When holmium oxysulfide (Ho2O2S) (space group P-3m1, no. 164) is calculated with r²SCAN, the magnitude of the S quadrupole coupling constant is 2.88 MHz and the highest ν_NQR(S) is 1.44 MHz.
When SrNdCuS3 (space group Pnma, no. 62) is calculated with r²SCAN, the magnitude of the Cu quadrupole coupling constant is 4.67 MHz and the highest ν_NQR(Cu) is 2.36 MHz.
When Mg2NH (space group I41/amd) is calculated with r²SCAN, the magnitude of the N quadrupole coupling constant is 0.208 MHz, the highest ν_NQR(N) is 0.156 MHz, the Vzz(H) is -0.32 ×10²¹ V/m², the EFG asymmetry parameter η at the H site is 0.00, the magnitude of the H quadrupole coupling constant is 0.022 MHz and the highest ν_NQR(H) is 0.017 MHz.
We ran r²SCAN on LaInAl (space group Pnma, no. 62) and found that its magnitude of the In quadrupole coupling constant is 133 MHz, its highest ν_NQR(In) is 22.1 MHz, its Vzz(Al) is 1.43 ×10²¹ V/m², its EFG asymmetry parameter η at the Al site is 0.25, its magnitude of the Al quadrupole coupling constant is 5.07 MHz and its highest ν_NQR(Al) is 1.50 MHz.
We ran r2SCAN+rVV10 on Fr3IBr2 (space group P-3m1, no. 164) and found that its magnitude of the Br quadrupole coupling constant is 3.64 MHz and its highest ν_NQR(Br) is 1.82 MHz.
When K2PdO3 (space group P6_3/mcm, no. 193) is calculated with r²SCAN, the magnitude of the O quadrupole coupling constant is 8.95 MHz and the highest ν_NQR(O) is 2.66 MHz.
We ran r2SCAN+rVV10 on C8H12MgN2O8 (space group P2_1/c, no. 14) and found that its magnitude of the Mg quadrupole coupling constant is 2.48 MHz and its highest ν_NQR(Mg) is 0.682 MHz.
We ran r²SCAN on BaPtTaO6 (space group P312, no. 149) and found that its magnitude of the Ta quadrupole coupling constant is 1217 MHz, its highest ν_NQR(Ta) is 261 MHz, its Vzz(O) is 11.1 ×10²¹ V/m², its EFG asymmetry parameter η at the O site is 0.17, its magnitude of the O quadrupole coupling constant is 6.88 MHz and its highest ν_NQR(O) is 2.05 MHz.
When NaZn(OH)3·3H2O (space group P-1, no. 2) is calculated with r2SCAN+rVV10, the magnitude of the Zn quadrupole coupling constant is 7.11 MHz and the highest ν_NQR(Zn) is 2.03 MHz.
We ran r²SCAN on MgBeSi2P4 (space group I-4, no. 82) and found that its magnitude of the Be quadrupole coupling constant is 0.166 MHz, its highest ν_NQR(Be) is 0.083 MHz, its Vzz(P) is -7.74 ×10²¹ V/m² and its EFG asymmetry parameter η at the P site is 0.73.
We ran r²SCAN on SrNiScSe3 (space group Cmcm, no. 63) and found that its magnitude of the Ni quadrupole coupling constant is 39.3 MHz, its highest ν_NQR(Ni) is 19.9 MHz, its Vzz(Sc) is 0.82 ×10²¹ V/m², its EFG asymmetry parameter η at the Sc site is 0.09, its magnitude of the Sc quadrupole coupling constant is 4.34 MHz and its highest ν_NQR(Sc) is 0.929 MHz.
When Ba2Pd4ZnIn3 (space group P-4m2) is calculated with r²SCAN, the magnitude of the Zn quadrupole coupling constant is 12.5 MHz and the highest ν_NQR(Zn) is 3.75 MHz.
When LiLaNp2O8 (space group Cmmm) is calculated with r2SCAN+U, the magnitude of the La quadrupole coupling constant is 47.9 MHz and the highest ν_NQR(La) is 10.1 MHz.
When K2Li2P2O7 (space group C2/c, no. 15) is calculated with r²SCAN, the magnitude of the Li quadrupole coupling constant is 0.092 MHz, the highest ν_NQR(Li) is 0.046 MHz, the Vzz(P) is 6.59 ×10²¹ V/m² and the EFG asymmetry parameter η at the P site is 0.12.
When RbUI2Br8 (space group P-1, no. 2) is calculated with r2SCAN+rVV10, the magnitude of the I quadrupole coupling constant is 2698 MHz and the highest ν_NQR(I) is 809 MHz.
We ran r²SCAN on Fr3LaSb2O6 (space group P-3m1, no. 164) and found that its magnitude of the Sb quadrupole coupling constant is 375 MHz, its highest ν_NQR(Sb) is 113 MHz, its Vzz(O) is 7.96 ×10²¹ V/m², its EFG asymmetry parameter η at the O site is 0.01, its magnitude of the O quadrupole coupling constant is 4.93 MHz and its highest ν_NQR(O) is 1.48 MHz.
When Bi2CuPtO6 (space group P2_1/c, no. 14) is calculated with r2SCAN+U, the magnitude of the Cu quadrupole coupling constant is 71.1 MHz and the highest ν_NQR(Cu) is 35.7 MHz.
We ran r2SCAN+rVV10 on C14H10Br2CoN2S2 (space group P2/c, no. 13) and found that its magnitude of the Co quadrupole coupling constant is 69.7 MHz, its highest ν_NQR(Co) is 14.5 MHz, its Vzz(S) is 16.1 ×10²¹ V/m², its EFG asymmetry parameter η at the S site is 0.53, its magnitude of the S quadrupole coupling constant is 27.0 MHz and its highest ν_NQR(S) is 14.1 MHz.
We ran r²SCAN on LaHfRh2 (space group Cmcm, no. 63) and found that its magnitude of the Hf quadrupole coupling constant is 883 MHz and its highest ν_NQR(Hf) is 172 MHz.
When Hf2MnAl3 (space group P6_3/mmc, no. 194) is calculated with r²SCAN, the magnitude of the Mn quadrupole coupling constant is 7.14 MHz, the highest ν_NQR(Mn) is 1.90 MHz, the Vzz(Al) is -1.34 ×10²¹ V/m², the EFG asymmetry parameter η at the Al site is 0.04, the magnitude of the Al quadrupole coupling constant is 4.75 MHz and the highest ν_NQR(Al) is 1.42 MHz.
When Zr2Ni2Rh (space group P4/mbm, no. 127) is calculated with r²SCAN, the magnitude of the Ni quadrupole coupling constant is 31.6 MHz, the highest ν_NQR(Ni) is 16.1 MHz, the Vzz(Rh) is 7.71 ×10²¹ V/m² and the EFG asymmetry parameter η at the Rh site is 0.00.
We ran r²SCAN on Ca2Ni6SiB (space group R-3m, no. 166) and found that its magnitude of the B quadrupole coupling constant is 0.434 MHz and its highest ν_NQR(B) is 0.217 MHz.
We ran r²SCAN on TaPtCu (space group Imm2, no. 44) and found that its magnitude of the Ta quadrupole coupling constant is 132 MHz, its highest ν_NQR(Ta) is 25.7 MHz, its Vzz(Cu) is 1.13 ×10²¹ V/m² and its EFG asymmetry parameter η at the Cu site is 0.63.
When LaMgSn2 (space group P4/mmm, no. 123) is calculated with r²SCAN, the magnitude of the Mg quadrupole coupling constant is 2.58 MHz, the highest ν_NQR(Mg) is 0.775 MHz, the Vzz(Sn) is -18.3 ×10²¹ V/m² and the EFG asymmetry parameter η at the Sn site is 0.98.
When Ti3AsN (space group Cmcm, no. 63) is calculated with r²SCAN, the magnitude of the N quadrupole coupling constant is 0.716 MHz and the highest ν_NQR(N) is 0.687 MHz.
When RbNaScCl5 (space group C2/c, no. 15) is calculated with r2SCAN+rVV10, the magnitude of the Na quadrupole coupling constant is 2.24 MHz, the highest ν_NQR(Na) is 1.14 MHz, the Vzz(Sc) is 2.31 ×10²¹ V/m², the EFG asymmetry parameter η at the Sc site is 0.33, the magnitude of the Sc quadrupole coupling constant is 12.3 MHz and the highest ν_NQR(Sc) is 2.61 MHz.
We ran r²SCAN on HfZrCO (space group R3m) and found that its magnitude of the Zr quadrupole coupling constant is 8.65 MHz, its highest ν_NQR(Zr) is 2.59 MHz, its Vzz(C) is 0.51 ×10²¹ V/m², its EFG asymmetry parameter η at the C site is 0.00, its Vzz(O) is -0.95 ×10²¹ V/m² and its EFG asymmetry parameter η at the O site is 0.00.
When CaLa2O2 (space group I4/mmm, no. 139) is calculated with r2SCAN+rVV10, the magnitude of the La quadrupole coupling constant is 21.2 MHz, the highest ν_NQR(La) is 4.54 MHz, the Vzz(O) is 0.35 ×10²¹ V/m², the EFG asymmetry parameter η at the O site is 0.00, the magnitude of the O quadrupole coupling constant is 0.216 MHz and the highest ν_NQR(O) is 0.065 MHz.
When La3CuN (space group Pnma, no. 62) is calculated with r²SCAN, the magnitude of the N quadrupole coupling constant is 0.419 MHz and the highest ν_NQR(N) is 0.400 MHz.
We ran r2SCAN+rVV10 on gadolinium oxybromide (GdOBr) (space group P4/nmm, no. 129) and found that its magnitude of the O quadrupole coupling constant is 0.458 MHz, its highest ν_NQR(O) is 0.137 MHz, its Vzz(Br) is -6.71 ×10²¹ V/m², its EFG asymmetry parameter η at the Br site is 0.00, its magnitude of the Br quadrupole coupling constant is 50.1 MHz and its highest ν_NQR(Br) is 25.0 MHz.
When Ba2Pd6AuB (space group R-3m) is calculated with r²SCAN, the magnitude of the Pd quadrupole coupling constant is 120 MHz, the highest ν_NQR(Pd) is 35.2 MHz and the EFG asymmetry parameter η at the B site is 0.00.
We ran r²SCAN on HfSb (space group P2_13, no. 198) and found that its magnitude of the Sb quadrupole coupling constant is 66.2 MHz and its highest ν_NQR(Sb) is 19.9 MHz.